When Ga<sub>6</sub>AuSr (P4/mmm) is calculated with DFT (r2SCAN), the Sr 4d contribution to N(E<sub>F</sub>) in states per eV per Sr atom is 0.27, the Au 5d contribution to N(E<sub>F</sub>) in states per eV per Au atom is 0.069, the Ga 4s contribution to N(E<sub>F</sub>) in states per eV per Ga atom is 0.066 and the Ga 4p contribution to N(E<sub>F</sub>) in states per eV per Ga atom is 0.25.

When Bi2IrO6 (No. 7) (at 300 K) is calculated with DFT (r2SCAN), the median speed of heat-carrying phonons along the highest-κ direction is 1.5 km/s and the median lifetime of heat-carrying phonons along the direction of highest thermal conductivity is 2.5 ps.

We ran PET-OMAD-S (machine-learned potential) on HgZrTe<sub>2</sub> (R-3m) and found that its G<sub>H</sub> is 18.12 GPa, its isotropic Young's modulus in the Voigt–Reuss–Hill (VRH) scheme is 45.37 GPa, its elastic stiffness constant C<sub>11</sub> is 75.09 GPa, its elastic stiffness constant C<sub>12</sub> is 19.75 GPa, its elastic stiffness constant C<sub>13</sub> is 17.70 GPa and its elastic stiffness constant C<sub>33</sub> is 34.12 GPa.

When Cu<sub>2</sub>BaGeS<sub>4</sub> (P3<sub>1</sub>21) is calculated with DFT (r2SCAN), the dimensionless Fröhlich coupling strength for electrons is 0.481, the e⁻ polaron binding energy is 14 meV, the conduction-band polaron mass is 0.24 m_0 and the average longitudinal optical (LO) phonon energy is 29 meV.

We ran DSH on SbSeCl (Cmc2<sub>1</sub>) and found that its calculated electronic band gap is 1.60 eV.

When melt-quenched amorphous 44.9Al<sub>2</sub>O<sub>3</sub>–55.1TiO<sub>2</sub> (mol%) is calculated with r²SCAN+rVV10 (remark: a learned potential made the glass; this method failed its lab check; its conductivities tend to be low), the κ<sub>AF</sub> at 600 K is 1.74 W/m-K.

We ran r²SCAN+rVV10 on AuCs<sub>2</sub>O<sub>2</sub> (I4/mmm) and found that its volume per atom is 26.7 Å³ per atom.

When ordered inverse spinel Ga<sub>2</sub>MgO<sub>4</sub> (P4<sub>1</sub>22) is calculated with DFT (r2SCAN), the formation enthalpy is -2.39 eV per atom.

When AlInCu<sub>6</sub> (P-6m2) is calculated with DFT-PBEsol, the lowest Γ-point phonon frequency excluding acoustic modes (imaginary reported as negative) is 96.32 cm⁻¹, the basal-plane ρ<sub>e</sub>-ph at room temperature is 5.579 μΩ cm, the c-axis resistivity due to electron-phonon scattering at room temperature is 3.927 μΩ cm, the λ<sub>e</sub>-ph is 0.277 and the electronic mean free path ℓ at room temperature is 17.43 nm.

We ran DFT (r2SCAN) on monoclinic Eu<sub>2</sub>SiO<sub>4</sub> and found that its energy above hull (E<sub>hull</sub>) is 0.0 meV atom⁻¹, its cohesive energy (E<sub>coh</sub>) is 6.14 eV per atom and its mass per unit volume is 6.79 g/cm³. In the lab, Eu2SiO4 (P21/c) shows a density of 6.67 g/cm³ (monoclinic, single crystal, 293 K).

When In<sub>2</sub>YbSe<sub>4</sub> (Cccm) (at 300 K) is calculated with r²SCAN+rVV10, the a-axis phonon thermal conductivity κ<sub>ph</sub> is 1.2 W/m-K, the lattice thermal conductivity along [010] is 0.72 W/m-K and the phonon thermal conductivity parallel to c is 0.72 W/m-K.

When Ta<sub>4</sub>SrO<sub>11</sub> (P6<sub>3</sub>22) is calculated with DFT (r2SCAN), the energy above hull (E<sub>hull</sub>) is 0.0 meV atom⁻¹, the cohesive energy (E<sub>coh</sub>) is 7.28 eV per atom, the mass per unit volume is 7.81 g/cm³ and the formation energy E<sub>f</sub> calculated with spin–orbit coupling (SOC) is -3.217 eV per atom.

We ran WC on the (100) surface of Na3GaI4 (I4/mmm) (6.4 Å film) and found that its surface ionization potential is 4.99 eV.

When Cu2HgTiS4 (I-42m) (+1.5% uniaxial strain along [100]) is calculated with DFT-PBEsol, the volume per atom is 19.7 Å³ per atom.

When free holes in skutterudite IrP<sub>3</sub> (Im-3) is calculated with HSE06 + SOC, the maximum S²σ/τ at room temperature is 1.6 ×10¹⁰ W/(m K² s), the maximum S²σ/τ at 600 K is 4.5 ×10¹⁰ W/(m K² s) and the maximum S²σ/τ at 900 K is 8.0 ×10¹⁰ W/(m K² s).

When Cd<sub>2</sub>MgO<sub>3</sub> (Cc) is calculated with DFT (r2SCAN), the mean Mg Bader volume is 5.2 Å3, the mean Cd Bader volume is 17.2 Å3 and the mean O Bader volume is 16.0 Å3.

We ran DFT (r2SCAN) on ScPd2AgGa2 (P-3m1) and found that its absolute value of the nuclear quadrupole coupling constant of gallium is 37.5 MHz and its highest pure quadrupole resonance frequency of gallium is 18.8 MHz.

When La2Pd2Pb (P4/mbm) is calculated with DFT (r2SCAN), the unscreened Drude ħω_p is 3.59 eV, the lowest unscreened intraband plasma energy over electric-field directions is 3.24 eV, the lowest plasmon frequency is 9.04 eV, the α<sub>s</sub> (opaque sample) is 45 %, the visible light transmittance of a 10 nm film is 34 % and the spectral width of the hyperbolic regime is 0.00 eV.

We ran DFT (r2SCAN) on Na2Cu2CrSe4 (C2/m) and found that its shortest Cu–Se distance is 2.41 Å, its shortest Cr–Se distance is 2.58 Å and its shortest Na–Se distance is 3.04 Å.

When InCoMg<sub>4</sub> (Immm) is calculated with DFT (r2SCAN) (remark: metallic, and in good metals electrons carry most of the heat), the B/G is 1.91, the P-wave velocity V<sub>P</sub> is 4.71 km/s, the speed of sound (transverse waves) is 2.62 km/s, the mean acoustic wave velocity is 2.91 km/s, the Debye temperature is 318 K and the κ<sub>ph</sub>,min is 0.74 W/m-K.

We ran DFT (r2SCAN) on Ta2V3B6 (Cmmm) and found that its Ta 5d contribution to N(E<sub>F</sub>) in states per eV per Ta atom is 0.32, its V 3d contribution to N(E<sub>F</sub>) in states per eV per V atom is 0.85 and its B 2p contribution to N(E<sub>F</sub>) in states per eV per B atom is 0.053.

When CuPt<sub>3</sub>Mn (Cmcm) is calculated with DFT (r2SCAN), the intraband plasma frequency is 4.44 eV, the root-mean-square Fermi velocity is 4.81 ×10⁵ m/s, the interconnect figure of merit ρλ is 13.1 ×10⁻¹⁶ Ω m², the minimum plasma energy ħω_p is 3.57 eV, the max. plasma freq. is 5.00 eV and the figure of merit ρλ along the optimal transport axis is 10.8 ×10⁻¹⁶ Ω m².

When C7H4AgBrO3 (P21/c) is calculated with r²SCAN+rVV10, the energy above hull (E<sub>hull</sub>) is 262 meV atom⁻¹, the cohesive energy (E<sub>coh</sub>) is 5.10 eV per atom and the mass per unit volume is 2.96 g/cm³.

We ran DFT (r2SCAN) on gamma′-Co<sub>4</sub>N and found that its reflectivity (450 nm) is 42 %, its reflectivity (550 nm) is 50 %, its reflectivity (633 nm) is 57 % and its reflectivity (650 nm) is 56 %.